First-principles data

- Ca2Pd4Zn13 (R3m, #160): r2SCAN density 7.51 g/cm³, energy above competing phases -6 meV/atom, cohesive energy 2.52 eV/atom, states at Fermi level 0.28 per eV per atom